DFT results

With r2SCAN, we obtain for Pb3Mg5K2 in I4/mmm a density of states at the Fermi level with spin-orbit coupling of 0.17 per eV per atom.
With r2SCAN, we obtain for Pt3Sr in R-3m a density of states at the Fermi level with spin-orbit coupling of 0.55 per eV per atom.
With r2SCAN, we obtain for Mg3Hg in R32 a density of states at the Fermi level with spin-orbit coupling of 0.36 per eV per atom.
With r²SCAN+rVV10, we obtain for Th2AsBr2 in P-3m1 a density of states at the Fermi level with spin-orbit coupling of 0.32 per eV per atom.
Calculations on Au5Y4Sr in P4/mmm with r2SCAN yield a density of states at the Fermi level with spin-orbit coupling of 0.48 per eV per atom.
With r2SCAN, we obtain for Cs4RbAu2H in C2/m a density of states at the Fermi level with spin-orbit coupling of 0.57 per eV per atom.
With r2SCAN, we obtain for Ba2Ga2Sn3 in C2/m a density of states at the Fermi level with spin-orbit coupling of 0.34 per eV per atom.
With r2SCAN, we obtain for eta-Ni2W4C a density of states at the Fermi level with spin-orbit coupling of 0.53 per eV per atom and a cohesive energy with SOC of 6.80 eV per atom.
With r2SCAN, we obtain for AuSrGe in P63/mmc a density of states at the Fermi level with spin-orbit coupling of 0.46 per eV per atom.
Calculations on SnPd2La6 in Immm with r2SCAN yield a density of states at the Fermi level with spin-orbit coupling of 0.93 per eV per atom.
With r2SCAN, we obtain for Y2HfNi9 in R-3m a density of states at the Fermi level with spin-orbit coupling of 0.87 per eV per atom and a cohesive energy with SOC of 4.93 eV per atom.
Calculations on PtRhCr2 in Pmm2 with r2SCAN yield a density of states at the Fermi level with spin-orbit coupling of 0.73 per eV per atom and a cohesive energy with SOC of 4.62 eV per atom.